Simulation summary

- GdCu2Al3 (P6/mmm): HSE06 (remark: another spin order may be lower) net magnetic moment 7.22 μB/formula unit